Computed values

- Sn₄Ge₅Si₅ (space group R3m): PET-OMat-S (machine-learned potential) unit cell volume (hexagonal axes) 1090 Å³, number of formula units Z 3
- Y6Rh5Ga (space group Immm): DFT (PBEsol) volume of the conventional unit cell 475.9 Å³, number of atoms in the cell 24